NaScF4 [I41/amd] by r2SCAN meta-GGA → cell volume V (Z = 4) 272.9 Å³
CaIrGaSn [Cmc21] by SevenNet-0 (machine-learned potential) → volume of the conventional unit cell (16 atoms) 337.8 Å³
LiBiO2 [P4/nmm] by r2SCAN meta-GGA → conventional cell volume 134.3 Å³, number of formula units Z 2
TaMo₃C₄ [Pm-3m] by DFT (PBE) → cell volume V 85.06 Å³, number of formula units Z 1, volume per atom 10.63 Å³
AlPtCu₄ [F-43m] by EAM (force field) → cell volume (Z = 4) 309.2 Å³
Mg3P2 [P-3m1] by HSE06 hybrid DFT → conventional cell volume 96.90 Å³, number of atoms in the cell 5
Li₄V₂F₉ [P-3c1] by r2SCAN meta-GGA → volume of the unit cell 300.6 Å³, number of formula units Z 2
Si33C31 [P3m1] by r2SCAN meta-GGA → unit-cell volume (64 atoms) 673.9 Å³
FeB-type YNi by rev-vdW-DF2 → conventional cell volume (8 atoms) 157.9 Å³
CsHf₃N₄ [R-3m] by r2SCAN meta-GGA → cell volume V (hexagonal axes, 24 atoms) 343.4 Å³, volume per atom 14.31 Å³
Zr₃TiSe₈ [R-3m] by rev-vdW-DF2 → unit-cell volume (hexagonal axes, 36 atoms) 919.3 Å³
Zr8OsRu [P-1] by HSE06 hybrid DFT → cell volume V 207.4 Å³, number of formula units Z 1
wurtzite ZnO [P6₃mc] by revTPSS → unit cell volume (Z = 2) 48.24 Å³, volume per atom 12.06 Å³
TaAg2Cu [P4/mmm] by mBEEF → conventional cell volume (Z = 1) 62.47 Å³
half-Heusler ScAuSn [F-43m] by r2SCAN meta-GGA → unit cell volume 270.8 Å³, number of formula units Z 4
LiLa(CN₂)₂ [P2₁/m] by r2SCAN+rVV10 → unit-cell volume (16 atoms) 201.9 Å³
TiNi4Pt [P6/mmm] by r2SCAN meta-GGA → volume of the conventional unit cell 72.42 Å³, number of formula units Z 1, volume per atom 12.07 Å³
SrBi₃ [Pm-3m] by r2SCAN meta-GGA → cell volume V (Z = 1) 129.0 Å³, volume per atom 32.25 Å³
Hf₃Mn₃GaSb₂ [P-62m] by DFT (PBEsol) → conventional cell volume (Z = 1) 163.8 Å³
SrCoN₂ [Cmce] by optPBE-vdW → cell volume V 453.9 Å³, number of formula units Z 8
LaOs₂Hg₂C [P4/mmm] by r2SCAN+SOC → unit cell volume (6 atoms) 109.5 Å³, volume per atom 18.25 Å³
Al₆TeO₁₂ [R-3] by SevenNet-l3i5 (machine-learned potential) → conventional cell volume (hexagonal axes, Z = 3) 531.6 Å³
C₂₂H₃₆CdN₆O₁₀S₄ [P-1] by r2SCAN+rVV10 → unit cell volume 722.9 Å³, number of atoms in the cell 79
GaMo₄S₈ [F-43m] by revPBE+D3 → unit cell volume (52 atoms) 887.6 Å³
Sn2VSe5Te [P3m1] by r2SCAN+rVV10 → unit cell volume 228.0 Å³, number of atoms in the cell 9
ZrPtGe [P-6m2] by DFT (PBEsol) → cell volume (Z = 1) 50.44 Å³, volume per atom 16.81 Å³
AlTaO₄ [Cmmm] by r2SCAN+rVV10 → volume of the unit cell 123.0 Å³, number of atoms in the cell 12, volume per atom 10.25 Å³
NiGa₄ [I4/mmm] by PET-OMat-S (machine-learned potential) → cell volume V (Z = 2) 174.3 Å³
Sb₆S₂Se₂Te₅ [C2/m] by rVV10 → unit cell volume 939.6 Å³, number of atoms in the cell 30
BeSe [P-3m1] by rev-vdW-DF2 → unit cell volume 73.43 Å³, number of formula units Z 2
PbBiS2F [P4/nmm] by vdW-DF3-opt2 → cell volume 227.1 Å³, number of atoms in the cell 10, volume per atom 22.71 Å³
LaScHfIr₂ [I-4m2] by r2SCAN meta-GGA → cell volume V (10 atoms) 222.2 Å³